First-principles data

r²SCAN gives MnCu5As (P4/mmm) (at 10 GPa) a volumetric strain of -6.774 %.